compound & space group & system & method & remark & result \\
\hline
Y4Ti3GeO14 & R-3m & Nb on Ti's site & r2SCAN with HSE06 band edges & - & zero phonon line (hole capture at charge 0) 3.72 eV; relaxation energy (hole capture at charge 0) 0.87 eV; mean phonon energy (hole capture at charge 0) 75 meV; lower bound on the Huang Rhys factor (hole capture at charge 0) 11.6; classical barrier to nonradiative capture (hole capture at charge 0) 2.34 eV; emission peak if radiative (hole capture at charge 0) 2.85 eV \\
CuAlTeS & Cc & substitutional Ho on the Cu site & r2SCAN with HSE06 band edges & - & zero phonon line (electron capture at charge +2) 1.33 eV; relaxation energy (electron capture at charge +2) 0.51 eV; mean phonon energy (electron capture at charge +2) 24 meV; lower bound on the Huang Rhys factor (electron capture at charge +2) 21.1; classical barrier to nonradiative capture (electron capture at charge +2) 0.33 eV; emission peak if radiative (electron capture at charge +2) 0.82 eV \\
columbite TiO2 & - & substitutional N on the O site & r2SCAN with HSE06 band edges & further charges may be stable & zero phonon line (electron capture at charge 0) 2.44 eV; relaxation energy (electron capture at charge 0) 0.87 eV; mean phonon energy (electron capture at charge 0) 63 meV; lower bound on the Huang Rhys factor (electron capture at charge 0) 13.8; emission peak if radiative (electron capture at charge 0) 1.57 eV \\
Cu2AlBS4 & I-4 & substitutional Ni on the Cu site, site 2c at 0 0.5 0.25 & r2SCAN with HSE06 band edges & - & zero phonon line (hole capture at charge -1) 2.18 eV; relaxation energy (hole capture at charge -1) 0.16 eV; mean phonon energy (hole capture at charge -1) 45 meV; lower bound on the Huang Rhys factor (hole capture at charge -1) 3.6; classical barrier to nonradiative capture (hole capture at charge -1) 6.21 eV; emission peak if radiative (hole capture at charge -1) 2.02 eV \\
LT-TiPtGe & - & Ge-site vacancy & r2SCAN with HSE06 band edges & further charges may be stable & zero phonon line (hole capture at charge -2) 0.93 eV; relaxation energy (hole capture at charge -2) 0.06 eV; emission peak if radiative (hole capture at charge -2) 0.88 eV; emission width at 300 K (hole capture at charge -2) 0.13 eV \\
Y3ScO6 & R-3 & Zr on Y's site & DD-RSH-CAM & - & zero phonon line (hole capture at charge 0) 6.60 eV; relaxation energy (hole capture at charge 0) 1.23 eV; mean phonon energy (hole capture at charge 0) 69 meV; lower bound on the Huang Rhys factor (hole capture at charge 0) 17.8; classical barrier to nonradiative capture (hole capture at charge 0) 5.85 eV; emission peak if radiative (hole capture at charge 0) 5.37 eV \\
La2MoO6 & I4_1/acd & substitutional Zr on the La site & r2SCAN with HSE06 band edges & further charges may be stable & zero phonon line (hole capture at charge 0) 2.95 eV; relaxation energy (hole capture at charge 0) 0.95 eV; mean phonon energy (hole capture at charge 0) 74 meV; classical barrier to nonradiative capture (hole capture at charge 0) 1.06 eV; emission peak if radiative (hole capture at charge 0) 2.00 eV; emission width at 300 K (hole capture at charge 0) 0.66 eV \\
Sn(SeO3)2 & P2_1/c & substitutional Cl on the O site, site 4e at 0.08 0.06 0.74 & r2SCAN with HSE06 band edges & - & zero phonon line (hole capture at charge 0) 2.58 eV; relaxation energy (hole capture at charge 0) 1.44 eV; mean phonon energy (hole capture at charge 0) 41 meV; classical barrier to nonradiative capture (hole capture at charge 0) 0.23 eV; emission peak if radiative (hole capture at charge 0) 1.14 eV; emission width at 300 K (hole capture at charge 0) 0.70 eV \\